r2SCAN gives Zr2LaNaO6 (R3, rhombohedral) (-1.5% uniaxial strain along [1-100]) an energy relative to the unstrained cell of 1.981 meV/atom and a uniaxial stress, positive in tension of -3.010 GPa.
PBEsol gives KAuCl4 (P21/c) (+0.8% uniaxial strain along [010]) an energy relative to the unstrained cell of 0.017 meV/atom and a uniaxial stress, positive in tension of 0.076 GPa.
PBEsol predicts that ceria (CeO2) (Fm-3m) (-1.5% uniaxial strain along [001]) has an energy relative to the unstrained cell of 3.044 meV/atom and a uniaxial stress, positive in tension of -4.663 GPa.
PET-OMat-S+D3(BJ) (machine-learned potential) predicts that kyanite (Al2SiO5) (P-1) (-2.4% biaxial strain in the (100) plane) has an energy relative to the unstrained cell of 14.14 meV/atom and a mean in-plane stress, positive in tension of -10.50 GPa.
PET-OMat-S (machine-learned potential) predicts that marcasite RhN2 (+0.8% uniaxial strain along [010]) has an energy relative to the unstrained cell of 1.088 meV/atom and a uniaxial stress, positive in tension of 4.488 GPa.
AM05 gives CuLaO2 (P63/mmc, hexagonal) (+1% biaxial strain in the (0001) plane, other dimensions held) an energy relative to the unstrained cell of 2.647 meV/atom and a mean in-plane stress, positive in tension of 2.273 GPa.
PBEsol predicts that CdAg2SiS4 (Pmn21, orthorhombic) (+0.8% biaxial strain in the (010) plane) has an energy relative to the unstrained cell of 0.686 meV/atom and a mean in-plane stress, positive in tension of 0.637 GPa.
PBEsol gives In3AlN2PAs (P1, triclinic) (-3% uniaxial strain along [001], other dimensions held) an energy relative to the unstrained cell of 8.896 meV/atom and a uniaxial stress, positive in tension of -5.107 GPa.
r2SCAN-L predicts that Ga3P2As (P3m1, trigonal) (+3% biaxial strain in the (0001) plane) has an energy relative to the unstrained cell of 24.43 meV/atom and a mean in-plane stress, positive in tension of 5.003 GPa.
r2SCAN+D3(BJ) predicts that InAl2B2As5 (R3m) (+3.38% shear strain between [11-20] and [0001]) has an energy relative to the unstrained cell of 2.962 meV/atom and a shear stress of 1.406 GPa.
r2SCAN+rVV10 predicts that AlSc2N3 (C2/m, monoclinic) (+1.5% shear strain between [010] and [100]) has an energy relative to the unstrained cell of 1.055 meV/atom and a shear stress of 2.177 GPa.
r2SCAN+D3(BJ)-ATM predicts that brookite TiO2 (Pbca, orthorhombic) (+0.8% uniaxial strain along [001]) has an energy relative to the unstrained cell of 0.471 meV/atom and a uniaxial stress, positive in tension of 1.768 GPa.
PET-OMAD-S (machine-learned potential) gives CdO (Fm-3m) (-0.8% biaxial strain in the (001) plane) an energy relative to the unstrained cell of 1.060 meV/atom and a mean in-plane stress, positive in tension of -1.687 GPa.
LDA predicts that RbHS (P21/m) (+0.75% biaxial strain in the (010) plane) has an energy relative to the unstrained cell of 0.193 meV/atom and a mean in-plane stress, positive in tension of 0.175 GPa.
HSE06 gives Au3In (Pmmn) (+1.5% biaxial strain in the (001) plane) (remark: doubtful) an energy relative to the unstrained cell of 3.790 meV/atom.
PET-OMat-S+D3(BJ) (machine-learned potential) predicts that ordered Ge0.5Si0.5O2 (I41md, tetragonal) (-1% uniaxial strain along [110]) has an energy relative to the unstrained cell of 0.517 meV/atom and a uniaxial stress, positive in tension of -2.076 GPa.